Compound & Symmetry & Functional & Remark & Enthalpy of formation [eV/atom] \\
\hline
MgZr$_6$Sn & P-6m2, hexagonal & HSE06 hybrid DFT & - & -0.20 \\
C$_6$H$_{11}$NO$_5$ & P1, triclinic & DFT-LDA & doubtful: it includes the strain energy of another functional's geometry & -0.71 \\
HgMgZn$_2$SeTe$_3$ & Pm, monoclinic & MACE-MPA-0 (machine-learned potential) & - & -0.53 \\
Sb$_8$Se$_9$ & R-3m, rhombohedral & SevenNet-0 (machine-learned potential) & doubtful: it includes the strain energy of another functional's geometry & -0.23 \\